First-principles data

In experiments on unstrained Co0.25Ni0.75 (alloy, Fm-3m), the saturation moment per atom is 0.89 μB. Ni3Co [P-6m2, No. 187] ((0001) in-plane biaxial strain of +1.5%) was studied in r2SCAN, where its net spin moment equals 1.0 μB/atom.